DFT results

r2SCAN+rVV10 run on TiMoTe₃F (space group P3m1) finished: mean electron effective mass = 1.40 m_e
PET-OMat-S (machine-learned potential) run on RuIr₃ (space group Pm-3m), on the lattice of FeIr3 finished: shear modulus (Hill average) = 241.9 GPa, Young's modulus (Hill average) = 599.9 GPa, elastic constant C11 = 623.0 GPa, elastic constant C12 = 264.8 GPa, elastic constant C44 = 295.9 GPa, Poisson's ratio (Hill average) = 0.240
r2SCAN run on V3Pd on amorphous HfO2 (remark: a learned potential made the glass; this method failed a lab check: effective work function on HfO₂) finished: effective work function = 3.916 eV
r2SCAN run on hexagonal K₂GeF₆ (space group P6₃mc) finished: switching barrier upper bound = 534 meV/atom, polar well depth upper bound = 37.9 meV/atom, ideal switching field upper bound = 170 MV/cm, non-polar reference's energy above the crystal = 534 meV/atom
r2SCAN+U+rVV10 run on Fe(SO₄)₂ (space group C2/m) finished: formation energy = -1.35 eV/atom
r2SCAN+U run on LaMnO₃ (space group P6₃/mmc) finished: nearest neighbours (Mn–O) = 1.85 Å, nearest neighbours (La–O) = 2.42 Å
PET-OMat-S (machine-learned potential) run on NbRu₅Si₄ (space group P4/mmm) (remark: without LO-TO splitting) finished: highest zone-center phonon frequency = 445 cm-1
r2SCAN with HSE06 band edges run on BaAl4O7 (space group Pmn21), Ti on Al's site, site 4b at 0.12 0.68 0.48, in the growth that favours it most finished: formation energy with Fermi level at valence band top (charge +1) = -3.49 eV, formation energy with Fermi level at valence band top (charge -1) = 7.33 eV
r2SCAN run on Zr₆MoRh₅ (space group Cmmm) finished: formation energy = -0.72 eV/atom
r2SCAN with HSE06 band edges run on BaNb₂O₄ (space group Pbcm), vacant Ba site (VBa), in the growth that favours it most (remark: further charges may be stable) finished: formation energy with Fermi level at valence band top (charge -2) = 0.18 eV
r2SCAN run on Cu16Zn7TiSn8Se24S8 (space group P1) finished: density = 5.37 g/cm³, energy above competing phases = 42 meV/atom, cohesive energy = 3.43 eV/atom
HSE06 run on Mg₂SbI (space group I-42d) finished: calculated band gap = 2.29 eV
r2SCAN run on Gd₂Re₃B₆ (space group C2/c) finished: elastic constant (C44) = 130 GPa, elastic constant (C55) = 143 GPa, elastic constant (C66) = 118 GPa, elastic constant (C15) = 42.1 GPa, elastic constant (C25) = -7.6 GPa, elastic constant (C35) = -10.6 GPa
r2SCAN run on Ba₆Mg₂₃ (space group Fm-3m) finished: electrons outside the atoms per formula unit = 2.41
r2SCAN run on double perovskite LiLa₂RuO₆ finished: calculated band gap = 1.28 eV
PBEsol run on Pd₂InTi (space group P4/mmm) finished: lowest optical phonon at the zone centre (negative if imaginary) = 95.83 cm⁻¹